Calculated properties

Compound; Symmetry; Theory; Result
4H-Ge; -; GFN1-xTB (tight binding); "cell volume 195.0 Å³; number of atoms in the cell 8; volume per atom 24.38 Å³"
Cs₂SnPbBr₆; No. 83; DFT-PBEsol; "unit cell volume (10 atoms) 385.2 Å³; volume per atom 38.52 Å³"
SrZn; No. 63; DFT (r2SCAN); "cell volume 250.8 Å³; number of formula units Z 4; volume per atom 31.35 Å³"
PbZr₃O₇; No. 11; SevenNet-l3i5+D3(BJ) (machine-learned potential); volume of the conventional unit cell (22 atoms) 332.7 Å³
TiZrO4; I41/a; MACE-MPA-0 (machine-learned potential); "cell volume 269.0 Å³; number of atoms in the cell 24; volume per atom 11.21 Å³"
Ra₂AcAsO₆; No. 225; r2SCANh; "unit cell volume 632.8 Å³; number of formula units Z 4"
LiCuO2; P3m1; MACE-MPA-0 (machine-learned potential); "unit-cell volume (Z = 1) 39.47 Å³; volume per atom 9.867 Å³"
Ti₄CN₃; No. 139; DFT-PBEsol; cell volume (Z = 2) 150.9 Å³
HfRhPdCu; No. 47; SCAN+rVV10; "cell volume (4 atoms) 57.79 Å³; volume per atom 14.45 Å³"
Zr₈Ir₅RhMn₂; No. 8; PET-OMat-S (machine-learned potential); "cell volume 592.3 Å³; number of formula units Z 2; volume per atom 18.51 Å³"
Zr₂PTe; No. 194; DFT (r2SCAN); "volume of the conventional unit cell 173.0 Å³; number of formula units Z 2"
Ag₂CuInSe₄; No. 121; DFT (r2SCAN); unit cell volume (Z = 2) 366.4 Å³
Bi₂SbSe₃; No. 156; PBE+D3(BJ); conventional cell volume (12 atoms) 339.2 Å³
Ni₂In₂Sb; No. 164; DFT (r2SCAN); "volume of the conventional unit cell 90.17 Å³; number of formula units Z 1"
Mn2CoNi; P4/mmm; DFT-PBE; "cell volume 48.50 Å³; number of atoms in the cell 4"
NaLiHSiB3O8; P21/c; r2SCAN+D3; "conventional cell volume 582.0 Å³; number of atoms in the cell 60"
Pd₂PtC₂; No. 5; DFT (r2SCAN); unit cell volume (20 atoms) 250.6 Å³
SrIn₂S₄; No. 66; r2SCAN+rVV10; "conventional cell volume 718.2 Å³; number of atoms in the cell 28"
Ca₂SbTaO₆; No. 87; DFT (LDA); "volume of the unit cell 263.0 Å³; number of atoms in the cell 20"
CaZrSe₃; No. 62; DFT (r2SCAN); unit-cell volume (Z = 4) 505.8 Å³
Sn₅Zn₂Se₃Te₄; No. 44; DFT (r2SCAN); unit cell volume (Z = 2) 802.5 Å³
Sn₄SSe₂Te; No. 65; DFT (r2SCAN); "unit cell volume 443.5 Å³; number of formula units Z 2"
zinc-blende SiC; -; DFT (LDA); unit cell volume (8 atoms) 81.98 Å³
Zr6Cu17Al7; Fm-3m; DFT (r2SCAN); unit cell volume (Z = 4) 1721 Å³
ScPb₂TaO₆; No. 123; revTPSS; conventional cell volume (Z = 1) 134.6 Å³
Mn6ZnSnC2; P4/mmm; DFT-PBEsol; unit cell volume (10 atoms) 111.3 Å³
CuCd₂GaS₄; No. 8; r2SCAN+D3(BJ)-ATM; "unit-cell volume 345.5 Å³; number of formula units Z 2"
Sb₂AsSe; No. 12; DFT (r2SCAN); cell volume V (8 atoms) 202.9 Å³
Sc₄CoRh₃; No. 123; DFT (r2SCAN); "conventional cell volume 130.3 Å³; number of atoms in the cell 8; volume per atom 16.29 Å³"
RuSbAs; No. 14; DFT (r2SCAN); volume of the unit cell (Z = 4) 229.3 Å³
KIrCl2F4; P42/mcm; DFT (r2SCAN); "cell volume V 330.7 Å³; number of atoms in the cell 16"
Cs₃RbCd₂Sn₂Te₈; No. 16; hybrid DFT (HSE06); "unit cell volume (16 atoms) 643.1 Å³; volume per atom 40.20 Å³"